Calculated properties

Q: What does DFT-PBE give for Lu₇Ir₂Se₂ (lutetium iridium selenide) (space group Imm2)?
A: The unit cell volume (22 atoms) is 518.8 Å³.

Task: estimate the r²SCAN+U result for MoBO4 (space group I41/amd).
Answer: cell volume V (Z = 4) 212.6 Å³

Q: What does r²SCAN+D3(BJ) give for WReTe4 (space group P-1)?
A: The conventional cell volume (Z = 2) is 311.3 Å³.

Q: What does HISS give for eta-Sn₄Au (space group Ccce)?
A: The volume of the unit cell is 500.8 Å³, the number of atoms in the cell is 20 and the volume per atom is 25.04 Å³.